Calculated properties

| Formula | Space group | Method | Result |
|---|---|---|---|
| ZrMn2Al5 | I4/mmm | DFT (r2SCAN) | unit cell volume (Z = 2) 245.3 Å³ |
| InPN2O | Cm | DFT (PBEsol) | unit cell volume (Z = 4) 264.7 Å³ |
| TaNbCo6Al4 | I4/mmm | DFT (r2SCAN) | unit cell volume (24 atoms) 290.9 Å³ |
| AgSnBr3 | R3c | r2SCAN+rVV10 | unit cell volume (hexagonal axes, 30 atoms) 932.4 Å³ |
| AgLiAl2Te4 | I-4 | PET-OMat-S (machine-learned potential) | unit cell volume (16 atoms) 495.9 Å³ |
| SrWN3 | P1 | DFT (PBEsol) | unit cell volume (10 atoms) 140.8 Å³ |
| cubic Rb2TeI6 | - | revTPSS | unit cell volume (36 atoms) 1637 Å³ |
| CdHgSeTe | Pm | DFT-LDA | unit cell volume (8 atoms) 241.1 Å³ |
| Sc2MgHg | Fm-3m | DFT (r2SCAN) | unit cell volume 349.3 Å³; number of formula units Z 4 |
| 3R-TaSe2 | R3m | r2SCAN+rVV10 | unit cell volume (hexagonal axes, Z = 3) 201.0 Å³ |
| GaBN2 | P-4m2 | PBEsol+D3 | unit cell volume 33.99 Å³; number of formula units Z 1 |
| Ta2NbMo2Rh | I4/mmm | PET-MAD-S 1.6 (machine-learned potential) | unit cell volume 395.1 Å³; number of atoms in the cell 24 |
| KFe2TcS4 | Cm | r2SCAN+rVV10 | unit cell volume (Z = 2) 388.6 Å³ |
| Cs2Zn3SnAs4 | P42/mcm | r2SCAN+rVV10 | unit cell volume (Z = 2) 532.8 Å³; volume per atom 26.64 Å³ |
| TaWRu4Rh2 | C2/m | r2SCAN+SOC | unit cell volume 228.1 Å³; number of formula units Z 2 |
| Mo2TeSe3 | P3m1 | r2SCAN+rVV10 | unit cell volume 130.8 Å³; number of atoms in the cell 6 |
| Tl2ScInSe4 | P2/m | r2SCAN+rVV10 | unit cell volume (8 atoms) 210.2 Å³; volume per atom 26.28 Å³ |
| Ir3Cu | R-3m | DFT (PBEsol) | unit cell volume (hexagonal axes) 162.6 Å³; number of formula units Z 3 |
| Cs3K7Au2 | Cmmm | DFT (r2SCAN) | unit cell volume (24 atoms) 1662 Å³ |
| K2Cd2BP3 | Cmcm | DFT (r2SCAN) | unit cell volume 874.6 Å³; number of atoms in the cell 32 |
| NbCu4 | I4/m | DFT (r2SCAN) | unit cell volume 128.3 Å³; number of atoms in the cell 10; volume per atom 12.83 Å³ |
| 1T-PtSe2 | - | PBE+D3(BJ) | unit cell volume 59.33 Å³; number of formula units Z 1 |
| Lu6AsS4 | Cmcm | HISS | unit cell volume (44 atoms) 911.5 Å³ |
| Na2Nb2SeS5 | Cm | DFT (r2SCAN) | unit cell volume (20 atoms) 399.0 Å³ |